- film of ZnGeP₂(100) on InGa₃N₄(010) [wurtzite (11-20)]: r2SCAN+rVV10 with HSE06 band edges valence band lineup (ZnGeP₂ measured from InGa₃N₄) 0.52 eV, conduction band lineup (ZnGeP₂ measured from InGa₃N₄) 0.20 eV
- amorphous O₀.₆₂₅Al₀.₂₅Si₀.₁₂₅, chromium incorporated on the silicon site, arithmetic mean over sites: HSE06 (remark: this method failed its lab check; a learned potential made the glass; HSE06 spreads holes too much in silica; the carrier often lies away from the defect) E_CBM - E(+2/+1) 5.69 eV
- SrNi₅B₂ [Immm]: r²SCAN unsigned quadrupole coupling constant (QCC) of B 0.211 MHz, highest pure quadrupole resonance frequency of boron 0.110 MHz
- Co₇Ag [Fm3̄m], lattice fixed to that of Rh₇Ag: BEEF-vdW total magnetic moment per atom 1.56 μB per atom
- La₂Co₂In₂C [C2/m]: r²SCAN average atomic basin volume of lanthanum from Bader analysis 23.1 Å^3, average atomic basin volume of cobalt from Bader analysis 17.3 Å^3, average atomic basin volume of indium from Bader analysis 26.1 Å^3, average atomic basin volume of carbon from Bader analysis 13.3 Å^3
- MoPd₅Au₄ [P4/mmm]: r²SCAN ħω_p (intraband, unscreened) 5.65 eV, smallest eigenvalue of the unscreened plasma frequency tensor 4.01 eV, energy of the lowest-lying plasmon 22.53 eV, −ε1/ε2 at 633 nm 0.49, solar absorptance of an opaque sample 32 %, VLT (10 nm film) 24 %
- Cu₂HgSiSe₃S [Cm], electron carriers: HSE06 + SOC maximum PF/τ at room temperature 3.2 ×10¹⁰ W/(m K² s), maximum PF/τ at 600 K 12 ×10¹⁰ W/(m K² s), maximum PF/τ at 900 K 24 ×10¹⁰ W/(m K² s)
- C₄H₂₀B₆N₂O₁₄ [P1̄]: r2SCAN+rVV10 2p-projected electron count per C site in the occupied bands 2.9, normalized first moment of the occupied C 2p projected density of states about the VBM -4.58 eV, 1s-projected electron count per H site in the occupied bands 0.5, normalized first moment of the occupied H 1s projected density of states about the VBM -5.45 eV, 2p-projected electron count per B site in the occupied bands 1.1, normalized first moment of the occupied B 2p projected density of states about the VBM -5.03 eV